{"formula": "Y6Si2AsTe3", "sg": "C2/m", "xc": "r2SCAN+rVV10", "ΔE_hull [meV per atom]": 0.0, "cohesive energy per atom [eV per atom]": 5.34, "Fermi-level density of states [per eV per atom]": 0.20, "bare electronic specific heat coefficient γ [mJ/(mol K²)]": 5.6, "D_calc [g/cm³]": 5.36, "formation energy per atom including spin-orbit coupling [eV per atom]": -1.484}
{"formula": "Al4Sc2Sr6O15", "sg": "No. 5", "xc": "DFT-r2SCAN", "50 K vibrational entropy [J/(mol K)]": 40, "100 K vibrational entropy [J/(mol K)]": 151, "200 K vibrational entropy [J/(mol K)]": 381, "298 K vibrational entropy [J/(mol K)]": 570, "600 K vibrational entropy [J/(mol K)]": 972, "1000 K vibrational entropy [J/(mol K)]": 1299}
{"formula": "Pu3IBr7", "sg": "Cm", "xc": "r2SCAN+rVV10", "ΔE_hull [meV per atom]": 60, "cohesive energy per atom [eV per atom]": 3.90, "Fermi-level density of states [per eV per atom]": 0.85, "bare electronic specific heat coefficient γ [mJ/(mol K²)]": 21.9, "D_calc [g/cm³]": 5.63, "formation energy per atom including spin-orbit coupling [eV per atom]": -1.765}
{"formula": "MoPt2-type Pt2V", "case": "under biaxial strain of -0.75% in the (010) plane", "xc": "PBEsol+DMFT", "electronic heat capacity coefficient [mJ/(mol K²)]": 5.850}
{"formula": "CuTa5", "sg": "No. 12", "xc": "DFT-r2SCAN", "ΔE_hull [meV per atom]": 79, "cohesive energy per atom [eV per atom]": 7.21, "Fermi-level density of states [per eV per atom]": 0.79, "bare electronic specific heat coefficient γ [mJ/(mol K²)]": 11.10, "D_calc [g/cm³]": 15.67, "formation energy per atom including spin-orbit coupling [eV per atom]": 0.070}
{"formula": "GaCu2CoSc4", "sg": "No. 166", "case": "under biaxial strain of -2.4% in the (10-10) plane", "xc": "PBEsol+DMFT", "electronic heat capacity coefficient [mJ/(mol K²)]": 11.008}
{"formula": "PtCo", "sg": "No. 38", "xc": "PBEsol+DMFT", "electronic heat capacity coefficient [mJ/(mol K²)]": 43.98}
{"formula": "ordered Sr0.5Ca0.5AuGa", "sg": "No. 164", "xc": "DFT-r2SCAN", "ΔE_hull [meV per atom]": 24, "cohesive energy per atom [eV per atom]": 3.46, "Fermi-level density of states [per eV per atom]": 0.51, "bare electronic specific heat coefficient γ [mJ/(mol K²)]": 3.57, "D_calc [g/cm³]": 7.89, "formation energy per atom including spin-orbit coupling [eV per atom]": -0.746}
{"formula": "Cr2FeS4", "sg": "No. 12", "case": "at 12 GPa", "xc": "PBEsol+DMFT", "electronic heat capacity coefficient [mJ/(mol K²)]": 14.343}
{"formula": "CaRuZn3", "sg": "Cmcm", "xc": "DFT-r2SCAN", "ΔE_hull [meV per atom]": 69, "cohesive energy per atom [eV per atom]": 2.73, "Fermi-level density of states [per eV per atom]": 0.44, "bare electronic specific heat coefficient γ [mJ/(mol K²)]": 5.25, "D_calc [g/cm³]": 6.34}
{"formula": "VZr3C4", "sg": "No. 65", "case": "lattice fixed to that of Zr3TaC4", "xc": "PBEsol+DMFT", "electronic heat capacity coefficient [mJ/(mol K²)]": 8.464}
{"formula": "stannite CdCu2SiTe4", "sg": "No. 121", "xc": "DFT-PBEsol", "lowest ω_opt(Γ) (< 0 if imaginary) [cm-1]": 39.92, "linear CTE α_avg (300 K) [ppm/°C]": 7.446, "Gruneisen gamma at room temperature": 0.866, "molar heat capacity at constant pressure and 300 K [J/(mol K)]": 190.96, "S(298.15 K) [J/(mol K)]": 324.40}
{"formula": "GaNiRh2", "sg": "No. 123", "xc": "DFT-r2SCAN", "ΔE_hull [meV per atom]": 23, "cohesive energy per atom [eV per atom]": 4.98, "Fermi-level density of states [per eV per atom]": 0.49, "bare electronic specific heat coefficient γ [mJ/(mol K²)]": 4.64, "D_calc [g/cm³]": 10.7}
{"formula": "PtAgRuTi", "sg": "No. 47", "xc": "PBEsol+DMFT", "electronic heat capacity coefficient [mJ/(mol K²)]": 11.820}
{"formula": "Pd4LaBaGe2Si2", "sg": "No. 123", "xc": "PBEsol, harmonic, at constant volume", "PBEsol harmonic phonon heat capacity CV at 298 K [J/(mol K)]": 237}
{"formula": "Al4AuPd3La2", "sg": "No. 115", "xc": "DFT-r2SCAN", "ΔE_hull [meV per atom]": 31, "cohesive energy per atom [eV per atom]": 4.66, "Fermi-level density of states [per eV per atom]": 0.70, "bare electronic specific heat coefficient γ [mJ/(mol K²)]": 16.5, "D_calc [g/cm³]": 7.47, "formation energy per atom including spin-orbit coupling [eV per atom]": -0.868}